DFT results

FePt2Pd in Pmmm; PBEsol+SOC; magnetic moment per atom: 0.91 Bohr magnetons per atom
RbNa$_{2}$CeBr$_{8}$ in P2/m; r2SCAN+rVV10; magnetic moment per atom: 0.00 Bohr magnetons per atom
ScTi$_{2}$N$_{2}$ in P-3m1; r2SCAN+rVV10; magnetic moment per atom: 0.00 Bohr magnetons per atom
Sr2UMoO6 in P21/c; r2SCAN+U; magnetic moment per atom: 0.40 Bohr magnetons per atom
Sc$_{8}$IrZn$_{2}$ in C2/m; DFT-r2SCAN; magnetic moment per atom: 0.14 Bohr magnetons per atom
Sr$_{16}$PbSn$_{7}$O$_{32}$ in P2/m; r2SCANh; magnetic moment per atom: 0.00 Bohr magnetons per atom
MgCdTeS in P3m1; r2SCAN+rVV10; magnetic moment per atom: 0.00 Bohr magnetons per atom
RuAuF$_{6}$ in R-3; TM; magnetic moment per atom: 0.38 Bohr magnetons per atom
Mn$_{3}$AsCl$_{2}$Br in Pm, on the lattice of Cd3AsCl2Br; DFT-HSE06; magnetic moment per atom: 2.14 Bohr magnetons per atom
ZnGa$_{2}$HfS$_{6}$ in P-1; r2SCAN+rVV10; magnetic moment per atom: 0.00 Bohr magnetons per atom
Y$_{7}$BiP$_{5}$ in Cmcm; r2SCAN+rVV10; magnetic moment per atom: 0.00 Bohr magnetons per atom
Sc$_{5}$Pb$_{3}$ in P6$_{3}$/mcm; vdW-DF2; magnetic moment per atom: 0.00 Bohr magnetons per atom
Li$_{2}$LaGaSe$_{4}$ in I-42m; DFT-HSE06; magnetic moment per atom: 0.00 Bohr magnetons per atom
CaMgSb in P4/nmm; r2SCAN+rVV10 (remark: the magnetic order is undecided); magnetic moment per atom: 0.30 Bohr magnetons per atom
SrCrNiAs$_{2}$ in I-4m2; DFT-r2SCAN; magnetic moment per atom: 0.40 Bohr magnetons per atom
BeAl$_{2}$Se$_{4}$ in Fd-3m; DFT-r2SCAN; magnetic moment per atom: 0.00 Bohr magnetons per atom
Sr$_{2}$Cr$_{2}$O$_{5}$ in Pmmm; DFT-PBEsol; magnetic moment per atom: 0.53 Bohr magnetons per atom
MnPt$_{2}$Ni$_{9}$ in P-3m1; r2SCAN+rVV10; magnetic moment per atom: 0.97 Bohr magnetons per atom
CrAs$_{4}$ in C2/c; DFT-r2SCAN; magnetic moment per atom: 0.00 Bohr magnetons per atom
Y$_{3}$GaN in Pm-3m; DFT-r2SCAN; magnetic moment per atom: 0.00 Bohr magnetons per atom
Np$_{2}$Te$_{5}$ in P4$_{2}$/nmc; optB86b-vdW (remark: doubtful: the k-mesh, or the interpolation on it, may be too coarse); magnetic moment per atom: 0.91 Bohr magnetons per atom
Cs$_{16}$Ag$_{8}$Bi$_{7}$IBr$_{48}$ in I4/m; HSEsol; magnetic moment per atom: 0.00 Bohr magnetons per atom
MgTi$_{5}$N$_{6}$ in C2/m; DFT-r2SCAN; magnetic moment per atom: 0.00 Bohr magnetons per atom
Na$_{2}$UGeSe$_{4}$ in P2/m; r2SCAN+rVV10; magnetic moment per atom: 0.00 Bohr magnetons per atom